Cu$_{5}$Zn$_{4}$Pb (space group P4/mmm, No. 123) was studied in PET-OMAD-S (machine-learned potential), where its unit cell volume (Z = 1) equals 138.8 Å³ and its volume per atom equals 13.88 Å³.
ordered Zn$_{0.5}$Cd$_{0.5}$Te (space group Cm, No. 8) was studied in PET-MAD-S 1.6+D3(BJ) (machine-learned potential), where its unit cell volume equals 496.9 Å³ and its number of atoms in the cell equals 16.
Within DFT (PBE), ReOsB4 (space group Pmma) is found to have a unit cell volume of 109.3 Å³, a number of atoms in the cell of 12 and a volume per atom of 9.110 Å³.
Ag(OH)F (space group Cc) was studied in r2SCAN meta-GGA, where its unit cell volume (Z = 4) equals 184.5 Å³.
Within r²SCAN+SOC, Pt$_{6}$SnPb$_{5}$ (space group R32, No. 155) is found to have a unit cell volume (hexagonal axes, Z = 3) of 785.2 Å³ and a volume per atom of 21.81 Å³.
Within r2SCAN meta-GGA, β-Ti3Au (space group Pm-3n) is found to have a unit cell volume (8 atoms) of 131.3 Å³.
Within r²SCAN+U, Mn$_{3}$O$_{4}$F$_{2}$ (space group P2$_{1}$/c, No. 14) is found to have a unit cell volume of 378.7 Å³, a number of atoms in the cell of 36 and a volume per atom of 10.52 Å³.
Within r2SCAN meta-GGA, Y$_{2}$C electride (space group R$\bar{3}$m, No. 166) is found to have a unit cell volume (hexagonal axes) of 208.5 Å³ and a number of atoms in the cell of 9.